Calculated properties

Crystal  Symmetry  Method  Result
Ag2CdPbSe2Te2  Fmm2  r²SCAN  unit cell volume 1015 Å³; number of atoms in the cell 32
tetragonal PbSnZnS3  I4mm  HSEsol+SOC  unit cell volume (12 atoms) 274.1 Å³
orthorhombic Ag2HgSiTe4  Pmn2_1  r²SCAN  unit cell volume 505.1 Å³; number of formula units Z 2; volume per atom 31.57 Å³
tetragonal BSi2As  I-42d  Hartree-Fock  unit cell volume 268.7 Å³; number of atoms in the cell 16
LiHfNO  Pmmn  HSE06  unit cell volume 84.52 Å³; number of atoms in the cell 8
rhombohedral Cd2SSe  R3m  optPBE-vdW  unit cell volume (hexagonal axes) 338.5 Å³; number of formula units Z 3
rhombohedral strontium nitride bromide  R-3m  PBE+D3(BJ)  unit cell volume (hexagonal axes, Z = 3) 291.0 Å³
LaAsS4  I41/a  SevenNet-0 (machine-learned potential)  unit cell volume (Z = 4) 569.1 Å³
cubic CoAg  Pm-3m  WC  unit cell volume (2 atoms) 27.51 Å³
rhombohedral Ba2BiBr  R-3m  SCAN+rVV10  unit cell volume (hexagonal axes) 506.0 Å³; number of formula units Z 3; volume per atom 42.17 Å³
hexagonal MnIrP  P-62m  r²SCAN  unit cell volume 123.1 Å³; number of formula units Z 3
monoclinic LaZrO2  C2/m  r²SCAN  unit cell volume 997.1 Å³; number of formula units Z 16
monoclinic Tl2TiF6  C2/m  r²SCAN  unit cell volume (18 atoms) 316.8 Å³
dyscrasite (Ag3Sb)  Pmm2  PET-MAD-S 1.6 (machine-learned potential)  unit cell volume (Z = 1) 79.22 Å³
tetragonal NbW2Ir3  P4/mmm  r²SCAN  unit cell volume (6 atoms) 91.20 Å³
orthorhombic TiBi2  Pnma  GGA-PBEsol  unit cell volume 287.5 Å³; number of formula units Z 4
trigonal TiV3In2Ge2  P3m1  HSE06  unit cell volume (8 atoms) 140.2 Å³; volume per atom 17.53 Å³
monoclinic LiScTaCoCu2Al3  Pm  r²SCAN  unit cell volume 135.3 Å³; number of formula units Z 1; volume per atom 15.03 Å³
tetragonal Zn2PbTe4  I-42m  LDA  unit cell volume 426.7 Å³; number of formula units Z 2
rhombohedral BaPd4O8  R-3m  r²SCAN  unit cell volume (hexagonal axes) 636.1 Å³; number of formula units Z 3; volume per atom 16.31 Å³
FeRu4In5  P4/mmm  GGA-PBEsol  unit cell volume 160.7 Å³; number of formula units Z 1
orthorhombic NbRuIn2Sn3  Cmce  r²SCAN  unit cell volume 1264 Å³; number of atoms in the cell 56; volume per atom 22.58 Å³
cubic Rh3Ir  Pm-3m  OFR2  unit cell volume (Z = 1) 54.77 Å³
Li3CaSbO5  P-1  r²SCAN  unit cell volume 213.0 Å³; number of formula units Z 2; volume per atom 10.65 Å³